DFT results

formula; space group; case; functional; remark; result; experiment
Mg₃NSb; Pm3̄m; -; DFT (PBEsol); -; "lowest optical phonon frequency at Γ (imaginary shown as negative) 151.7 cm^-1; linear birefringence (e-ray index minus o-ray index) 0.000"; -
Ag₂CdGeS₂Se₂; Fmm2; -; PET-OMAD-S (machine-learned potential); -; lowest optical phonon frequency at Γ (imaginary shown as negative) 30.25 cm^-1; -
Gadox (Gd₂O₂S); -; -; MACE-MPA-0 (machine-learned potential); -; lowest optical phonon frequency at Γ (imaginary shown as negative) 100.3 cm^-1; -
SnZrCl₆; R3̄; -; DFT (PBEsol); -; "lowest optical phonon frequency at Γ (imaginary shown as negative) 52.24 cm^-1; ⟨ε∞⟩ 4.824; zero-frequency electronic refractive index (directional average) 2.196"; -
TiCrC₂; R3m; -; HSE06 hybrid DFT; -; lowest optical phonon frequency at Γ (imaginary shown as negative) 274.9 cm^-1; -
Ca₃VN₃; Cmcm; -; DFT (PBEsol); -; "lowest optical phonon frequency at Γ (imaginary shown as negative) 65.01 cm^-1; κl,avg (300 K) 8.148 W/(m·K); κl,avg (300 K, no isotope scattering) 8.227 W/(m·K)"; -
Sr₂AuSb; Amm2; -; DFT (PBEsol); -; lowest optical phonon frequency at Γ (imaginary shown as negative) 54.66 cm^-1; -
ordered Sr₀.₅Ca₀.₅YAu₂Zn₂; C2/m; +2.4% biaxial strain in the (001) plane; r2SCAN meta-GGA; -; lowest optical phonon frequency at Γ (imaginary shown as negative) 43.21 cm^-1; -
Hg4S2SeTe; Cm; on the lattice of Pb4S2SeTe; DFT (PBEsol); -; lowest optical phonon frequency at Γ (imaginary shown as negative) -109.9 cm^-1; -
NaLaSnO₄; P4/nmm; -; MACE-MPA-0 (machine-learned potential); -; lowest optical phonon frequency at Γ (imaginary shown as negative) -31.75 cm^-1; -
Mo₂Ru₃Ni; P3m1; +0.75% shear strain between [11-20] and [1-100]; r2SCAN meta-GGA; -; lowest optical phonon frequency at Γ (imaginary shown as negative) 62.85 cm^-1; -
Cs2BaClI3; Immm; -; PET-OMat-S (machine-learned potential); -; lowest optical phonon frequency at Γ (imaginary shown as negative) -35.16 cm^-1; -
magnesium metasilicate; R3c; -; PET-OMat-S (machine-learned potential); -; "lowest optical phonon frequency at Γ (imaginary shown as negative) 260.2 cm^-1; κl,avg (300 K) 15.23 W/(m·K); lattice contribution to the thermal conductivity normal to the c axis at room temperature 15.63 W/(m·K); c-axis lattice thermal conductivity at room temperature 14.41 W/(m·K); κl,avg (300 K, no isotope scattering) 15.42 W/(m·K)"; MgSiO3 (enstatite, Pbca): thermal conductivity 4.5 W/(m K) (298 K, average of literature measurements, mostly 20-35 C), thermal conductivity 4.34 W/(m K) (293 K)
Pb₃Sn₂S₃Se₂; R3m; at 2 GPa; PET-OMAD-S (machine-learned potential); -; lowest optical phonon frequency at Γ (imaginary shown as negative) 36.30 cm^-1; -
HgMg5S3Se3; P3m1; -; DFT (PBEsol); -; lowest optical phonon frequency at Γ (imaginary shown as negative) 22.42 cm^-1; -
LiLaSTe; P3m1; -; DFT (PBEsol); -; "lowest optical phonon frequency at Γ (imaginary shown as negative) 87.09 cm^-1; ⟨ε∞⟩ 6.215; zero-frequency electronic refractive index (directional average) 2.493; linear birefringence (e-ray index minus o-ray index) -0.400"; -
FeGaAl; I4mm; -; DFT (PBEsol); -; lowest optical phonon frequency at Γ (imaginary shown as negative) 215.9 cm^-1; -
CoCu₄In; F4̄3m; -; DFT (PBEsol); not the ground state; lowest optical phonon frequency at Γ (imaginary shown as negative) 59.45 cm^-1; -
triiron tetraselenide; Fd3̄m; at 5 GPa; DFT (PBEsol); doubtful; lowest optical phonon frequency at Γ (imaginary shown as negative) -71.15 cm^-1; -
Sn2PtTe6; P-3m1; -; r2SCAN+rVV10; -; lowest optical phonon frequency at Γ (imaginary shown as negative) 19.00 cm^-1; -
lonsdaleite silicon; -; -1% biaxial strain in the (11-20) plane; HSE06 hybrid DFT; -; lowest optical phonon frequency at Γ (imaginary shown as negative) 101.5 cm^-1; -
HfZr₂Pt₃In₃; Amm2; -; PET-OMAD-S (machine-learned potential); -; lowest optical phonon frequency at Γ (imaginary shown as negative) 69.67 cm^-1; -
AgPb2Br5; C2/c; at 2 GPa; r2SCAN meta-GGA; -; "lowest optical phonon frequency at Γ (imaginary shown as negative) 24.58 cm^-1; ⟨ε∞⟩ 5.753; zero-frequency electronic refractive index (directional average) 2.398"; -
MoNi4; R-3m; -; r2SCAN meta-GGA; -; lowest optical phonon frequency at Γ (imaginary shown as negative) 83.97 cm^-1; -
PdAuSb₂; P3̄m1; -; SevenNet-l3i5 (machine-learned potential); -; lowest optical phonon frequency at Γ (imaginary shown as negative) 30.49 cm^-1; -
CdAs₂PbO₆; R3; on the lattice of CdSb2PbO6; DFT (PBEsol); -; "lowest optical phonon frequency at Γ (imaginary shown as negative) 63.45 cm^-1; ⟨ε∞⟩ 5.234; zero-frequency electronic refractive index (directional average) 2.288"; -
Li2RaGeSe4; I-42m; +1.6% biaxial strain in the (001) plane; r2SCAN meta-GGA; -; lowest optical phonon frequency at Γ (imaginary shown as negative) 56.30 cm^-1; -
MoPt2-type WPt₂; -; at 4 GPa; r2SCAN meta-GGA; -; lowest optical phonon frequency at Γ (imaginary shown as negative) 112.9 cm^-1; -
VCu₃; I4/mmm; on the lattice of VNi3; DFT (PBEsol); -; lowest optical phonon frequency at Γ (imaginary shown as negative) 216.1 cm^-1; -
Ag₂ScGaSe₂Te₂; C2; -; PET-MAD-S 1.6 (machine-learned potential); -; lowest optical phonon frequency at Γ (imaginary shown as negative) 26.47 cm^-1; -
Ta₄CoSi; I422; +1.6% uniaxial strain along [110], other dimensions held; PET-OMat-S (machine-learned potential); -; lowest optical phonon frequency at Γ (imaginary shown as negative) 68.12 cm^-1; -
Sc4Ir3; R-3m; -; SevenNet-l3i5 (machine-learned potential); -; lowest optical phonon frequency at Γ (imaginary shown as negative) 44.22 cm^-1; -